At the GGA-PBEsol level, MnP-type molybdenum monoarsenide (-2% biaxial strain in the (001) plane) shows a DOS within ~0.2 eV of EF of 0.589 states/eV per atom, a strain energy of 11.21 meV per atom and an average in-plane stress (σxx + σyy)/2 (tensile > 0) of -5.740 GPa.
Experimentally, Ta (Im-3m) has a shear modulus of 69.04 GPa (polycrystal, averaged literature data, extrapolated to 0 K with empirical linear temperature law). Experimentally, Ta (bcc, Im-3m) has a Young's modulus of 186.2 GPa. At the GGA-PBEsol level, cubic tantalum (Ta) (space group Fd-3m) shows a DOS within ~0.2 eV of EF of 1.063 states/eV per atom, a shear modulus (VRH average) of 65.95 GPa, an E_VRH of 179.0 GPa, an elastic modulus C11 of 300.3 GPa, an elastic modulus C12 of 163.4 GPa and an elastic modulus C44 of 64.35 GPa.
At the HSE level, LaRhAsO (space group P4/nmm) shows a DOS within ~0.2 eV of EF of 0.388 states/eV per atom.
According to GGA-PBEsol, tetragonal Ti6ZnSn (space group P4/mmm) (-0.75% biaxial strain in the (001) plane) has a DOS within ~0.2 eV of EF of 1.006 states/eV per atom, a strain energy of 1.110 meV per atom and an average in-plane stress (σxx + σyy)/2 (tensile > 0) of -1.246 GPa.
According to r2SCAN+D3(BJ), hexagonal nickel disulfide (NiS2) (space group P63mc) (-1.2% uniaxial strain along [11-20]) has a DOS within ~0.2 eV of EF of 0.300 states/eV per atom, a strain energy of 1.194 meV per atom and an axial stress under uniaxial loading (tensile positive) of -1.990 GPa.
In the lab, unstrained MnCo2Ge (L21, Fm-3m) shows an ordered moment of 3.6 μB (for Mn). At the DFT-LDA level, L21 MnCo2Ge (+2% biaxial strain in the (111) plane) shows a DOS within ~0.2 eV of EF of 0.339 states/eV per atom, a mean carrier speed at the Fermi energy of 4.896 10⁵ m/s, a spin polarization near the Fermi level of 88.46 % and a largest local spin magnetic moment μ_spin of 3.272 Bohr magnetons.
At the optB86b-vdW level, hexagonal YNb2B6 (space group P6/mmm) shows a DOS within ~0.2 eV of EF of 0.239 states/eV per atom.
According to HSE, orthorhombic TiIn (100) (space group Pmma) (9.7 Å film) has a DOS within ~0.2 eV of EF of 0.725 states/eV per atom.
At the r²SCAN level, tetragonal VPdGa2 (space group P4/mmm) (on the lattice of VNiGa2) shows a DOS within ~0.2 eV of EF of 0.481 states/eV per atom, a mean carrier speed at the Fermi energy of 4.099 10⁵ m/s, an intraband plasma frequency ωp (isotropic average) of 4.637 eV, a basal-plane Drude plasma energy ħω_p of 4.162 eV, a Drude plasma frequency for light polarized along c of 5.464 eV and a direction-averaged ρλ of 11.11 10⁻¹⁶ Ω m².
According to MGGAC, tetragonal ErIrSi3 (space group I4mm) (-1.6% uniaxial strain along [001]) has a DOS within ~0.2 eV of EF of 1.098 states/eV per atom, a spin polarization near the Fermi level of -79.12 % and a largest local spin magnetic moment μ_spin of 2.633 Bohr magnetons.
According to optB86b-vdW, Pb4Bi (space group P-3m1) has a DOS within ~0.2 eV of EF of 0.595 states/eV per atom.
According to r²SCAN, hexagonal Mg7In (space group P-6m2) has a DOS within ~0.2 eV of EF of 0.384 states/eV per atom.
According to HISS+SOC, monoclinic W4Nb3Mo (space group Cm) has a DOS within ~0.2 eV of EF of 0.405 states/eV per atom.
According to r²SCAN, tetragonal Ti3Ag2Al (space group P4/mmm) has a DOS within ~0.2 eV of EF of 1.088 states/eV per atom, a shear modulus (VRH average) of 45.71 GPa, an E_VRH of 121.8 GPa, an elastic modulus C11 of 152.6 GPa, an elastic modulus C12 of 111.0 GPa and an elastic modulus C13 of 98.03 GPa.
According to r2SCAN+D3(BJ), a 2D slab of monoclinic NbMo2S5Se (space group Cm) (2 layers) has a DOS within ~0.2 eV of EF of 0.319 states/eV per atom.
According to r2SCAN+rVV10, orthorhombic TaZr2Mn (space group Immm) has a DOS within ~0.2 eV of EF of 0.882 states/eV per atom and a mean carrier speed at the Fermi energy of 3.593 10⁵ m/s.
According to vdW-DF-C09, tetragonal HfIr5In4 (space group P4/mmm) has a DOS within ~0.2 eV of EF of 0.303 states/eV per atom.
According to DFT-LDA, cubic BaInO3 (space group Pm-3m) has a DOS within ~0.2 eV of EF of 0.884 states/eV per atom, a shear modulus (VRH average) of 57.80 GPa, an E_VRH of 150.5 GPa, an elastic modulus C11 of 241.6 GPa, an elastic modulus C12 of 69.03 GPa and an elastic modulus C44 of 43.98 GPa.
According to LDA+U, cubic Cs2CuPbF6 (space group Fm-3m) has a DOS within ~0.2 eV of EF of 0.337 states/eV per atom, a spin polarization near the Fermi level of -100 % and a largest local spin magnetic moment μ_spin of 0.681 Bohr magnetons.
At the GAM level, tetragonal Nb4P5 (space group I4/m) (-0.5% biaxial strain in the (001) plane) shows a DOS within ~0.2 eV of EF of 0.501 states/eV per atom.
According to LDA (VWN), hexagonal TiNiGe (space group P-62m) (on the lattice of TiPdGe) has a DOS within ~0.2 eV of EF of 0.719 states/eV per atom.
At the r²SCAN level, hexagonal IrAl6Si2 (space group P-62m) shows a DOS within ~0.2 eV of EF of 0.179 states/eV per atom.
At the HSE level, Rh (space group P63/mmc) (+2% biaxial strain in the (0001) plane, other dimensions held) shows a DOS within ~0.2 eV of EF of 1.155 states/eV per atom and a mean carrier speed at the Fermi energy of 4.508 10⁵ m/s.
At the GGA-PBEsol level, tetragonal Ca6Mg2CN (space group P4/mmm) shows a DOS within ~0.2 eV of EF of 0.895 states/eV per atom.